PBEsol+DMFT run on LuCoAl₂ (#63) finished: linear specific heat coefficient γ = 7.864 mJ/(mol K²)
r2SCAN meta-GGA run on ScAg₃Al₂ (#194) finished: distance to the convex hull = 64 meV/atom, cohesive energy = 3.51 eV per atom, N(E_F) = 0.36 per eV per atom, γ_bare = 5.10 mJ/(mol K²), mass density = 6.67 g/cm3
PBEsol+DMFT run on HfV₂N₂ (#71) finished: linear specific heat coefficient γ = 10.035 mJ/(mol K²)
r2SCAN meta-GGA run on V₂MnRh₉ (#123) finished: distance to the convex hull = 0.0 meV/atom, cohesive energy = 5.49 eV per atom, N(E_F) = 0.75 per eV per atom, γ_bare = 21.4 mJ/(mol K²), mass density = 11.06 g/cm3
r2SCAN meta-GGA run on MgGeP₂ (#122) finished: vib. entropy (50 K) = 7.6 J/(mol K), vib. entropy (100 K) = 27.2 J/(mol K), vib. entropy (200 K) = 68.0 J/(mol K), vib. entropy (298 K) = 100.4 J/(mol K), vib. entropy (600 K) = 164.8 J/(mol K), vib. entropy (1000 K) = 214.8 J/(mol K)
r2SCAN meta-GGA run on Ti₃Ge (#223) finished: lowest optical phonon frequency at Γ (imaginary shown as negative) = 138.4 cm^-1, directionally averaged linear coefficient of thermal expansion (CTE) at 300 K = 9.242 ×10⁻⁶ K⁻¹, mean Gruneisen parameter ⟨γ⟩ (300 K) = 1.457, isobaric heat capacity C_p at T = 300 K = 98.24 J/(mol K), entropy at 298.15 K = 123.24 J/(mol K)
PBEsol+DMFT run on C14 TaCo₂ finished: linear specific heat coefficient γ = 12.540 mJ/(mol K²)
r2SCAN meta-GGA run on Nb6FeCo (Pm-3) finished: distance to the convex hull = 64 meV/atom, cohesive energy = 5.99 eV per atom, N(E_F) = 0.92 per eV per atom, γ_bare = 17.36 mJ/(mol K²), mass density = 8.48 g/cm3
PBEsol+DMFT run on BaRhCoSn₂ (#129), constrained to the BaRhIrSn₂ lattice finished: linear specific heat coefficient γ = 18.620 mJ/(mol K²)
r2SCAN meta-GGA run on La₂VIr₃Ge₄ (#115) finished: distance to the convex hull = 66 meV/atom, cohesive energy = 5.72 eV per atom, N(E_F) = 0.60 per eV per atom, γ_bare = 14.2 mJ/(mol K²), mass density = 10.41 g/cm3, formation energy E_f calculated with spin–orbit coupling (SOC) = -0.772 eV per atom
r2SCAN meta-GGA run on ZrRh₂Al₅ (#139) finished: distance to the convex hull = 78 meV/atom, cohesive energy = 5.14 eV per atom, N(E_F) = 0.51 per eV per atom, γ_bare = 9.52 mJ/(mol K²), mass density = 5.79 g/cm3
r2SCAN meta-GGA run on Mg₅ZnO₆ (#12) finished: vib. entropy (50 K) = 2 J/(mol K), vib. entropy (100 K) = 23 J/(mol K), vib. entropy (200 K) = 101 J/(mol K), vib. entropy (298 K) = 180 J/(mol K), vib. entropy (600 K) = 359 J/(mol K), vib. entropy (1000 K) = 505 J/(mol K)